Simulation summary

| compound | symmetry | theory | result | experiment |
|---|---|---|---|---|
| Ba2PtSn | Amm2 | DFT (r2SCAN) | crystal density 6.90 g cm⁻³; energy relative to competing phases 90 meV/atom; atomisation energy per atom 4.04 eV per atom; density of states at the Fermi energy 0.45 per eV per atom | - |
| D022 NbAl3 | I4/mmm, No. 139 | DFT-PBEsol | crystal density 4.609 g cm⁻³; average nearest-neighbor distance ⟨d_NN⟩ 2.704 angstrom; unit cell dimension a 3.823 angstrom; length of lattice vector c 8.569 angstrom; average distance from the Al site to its 12 nearest neighbors 2.815 angstrom | a = 3.845, c = 8.601 Å (D0_22); NbAl3 (tetragonal, I4/mmm): density 4.46 g/cm³ (theoretical density) |
| Zr4SiTe2 | I4/mcm, No. 140 | DFT-PBE | crystal density 6.86 g cm⁻³; energy relative to competing phases 27 meV/atom; atomisation energy per atom 5.73 eV per atom; density of states at the Fermi energy 0.62 per eV per atom | - |
| Sr2HfGeO6 | I4/m | DFT (r2SCAN) | crystal density 7.05 g cm⁻³; energy relative to competing phases 7 meV/atom; atomisation energy per atom 6.17 eV per atom | - |